## Mn4Zr3Si4 (space group Immm)
DFT (r2SCAN) results
magnetic moment: 0.00 μB/formula unit

## Mg2SeS (space group P-4m2)
HSEsol results
magnetic moment: 0.00 μB/formula unit

## SrLaLuO4 (space group Pmc21)
r²SCAN+rVV10 results
total spin moment: 0.00 μB per formula unit

## PaLiP2 (space group Pbcn)
DFT (r2SCAN) results
magnetic moment: 0.00 μB per formula unit

## Pb2ZnCuO6 (space group R3)
PBE+U results
remark: doubtful; another spin order may be lower
total spin moment per formula unit: 1.14 μB

## Co2FeSi (space group Fm-3m)
r²SCAN+D3 results
total magnetic moment per formula unit: 5.97 μB

## SrCu2SiSe4 (space group I222)
hybrid DFT (HSE06) results
net moment: 0.00 μB per formula unit

## HgPtCs2 (space group P-3m1)
DFT (r2SCAN) results
total spin moment: 0.00 μB per formula unit

## V2WS5Te (space group Cm)
r²SCAN+D3(BJ) results
remark: another spin order may be lower
net moment: 1.62 μB per formula unit

## NiPO4 (space group P3_121)
DFT-PBE results
net moment per formula unit: 3.0 μB

## CdGeFe2O5 (space group P21/m)
DFT (r2SCAN) results
magnetic moment: 0.02 μB per formula unit

## GaNa3F6 (space group R-3)
r²SCAN+rVV10 results
net moment: 0.00 μB/formula unit

## VNi2CuS4 (space group P-42m)
DFT (r2SCAN) results
remark: another spin order may be lower
total spin moment: 2.00 μB per formula unit

## NbRh2RbO6 (space group P6_322)
r²SCAN+rVV10 results
magnetic moment per formula unit: 0.00 μB

## Sb2AsS2 (space group C2/m)
r²SCAN+D4 results
net moment: 0.00 μB per formula unit

## In2Ni7K4 (space group R-3m)
DFT-PBE results
magnetic moment per formula unit: 0.00 μB

## Na2SiO6 (space group P321)
hybrid DFT (HSE06) results
magnetic moment per formula unit: 0.00 μB

## KICl2 (space group Pnma)
r²SCAN+rVV10 results
net moment: 0.00 μB/formula unit

## Al3Mo2Si (space group P3_112)
DFT (r2SCAN) results
magnetic moment per formula unit: 0.00 μB

## Mg3As2I12 (space group P-3)
hybrid DFT (HSE06) results
magnetic moment: 0.00 μB/formula unit

## TaDy3O7 (space group C222_1)
DFT (r2SCAN) results
remark: 4f moments left out
net moment: 0.00 μB/formula unit

## V5B6 (space group Cmmm)
DFT (r2SCAN) results
total magnetic moment: 0.00 μB per formula unit

## Bi2Ni (space group Fm-3m)
r²SCAN+rVV10 results
magnetic moment: 0.00 μB/formula unit

## TiMnSb2 (space group P-3m1)
DFT-PBEsol results
net magnetic moment per formula unit: 3.66 μB